PET-MAD-S 1.6 (machine-learned potential) gives AlGa₂Pt₂Sc (space group P3̄m1, no. 164) a Voigt–Reuss–Hill shear modulus of 25.15 GPa, an E_VRH of 70.72 GPa, a c11 of 219.4 GPa, a c12 of 168.3 GPa, a c13 of 71.75 GPa and a c33 of 142.4 GPa. SevenNet-0 (machine-learned potential) gives Al₃As₃In₂Sb₂ (space group Imm2, no. 44) a Voigt–Reuss–Hill shear modulus of 18.48 GPa, an E_VRH of 49.40 GPa, a Poisson's ratio ν_H in the Hill approximation of 0.336, an empirical Vickers hardness estimate of 2.791 GPa, a polycrystalline longitudinal elastic wave velocity v_l of 4.048 km s⁻¹ and a v_t (polycrystal) of 2.010 km s⁻¹. PET-OMat-S (machine-learned potential) gives Pt₃Rb₂Se₄ (space group Fmmm, no. 69) a Voigt–Reuss–Hill shear modulus of 5.32 GPa, an E_VRH of 14.59 GPa, a maximum zone-centre vibrational frequency of the computational cell of 227.4 1/cm, a Poisson's ratio ν_H in the Hill approximation of 0.372, a polycrystalline longitudinal elastic wave velocity v_l of 1.967 km s⁻¹ and a v_t (polycrystal) of 0.888 km s⁻¹. GGA-PBEsol gives BCuS₂ (space group I4̄2d, no. 122) a Voigt–Reuss–Hill shear modulus of 67.35 GPa, an E_VRH of 171.8 GPa, a c11 of 190.8 GPa, a c12 of 98.42 GPa, a c13 of 97.11 GPa and a c33 of 180.2 GPa.